| Crystal | Symmetry | Theory | Remark | net magnetic moment μ [μB per atom] |
|---|---|---|---|---|
| LaFe2P2 | I4/mmm | DFT (PBE) | - | 0.00 |
| YZrAs | P4/nmm | DFT (PBE) | - | 0.00 |
| PbHgIn2Te4 | I222 | r2SCAN+rVV10 | - | 0.00 |
| MgFeF6 | P21/c | r2SCAN+U | the magnetic order is undecided | 0.00 |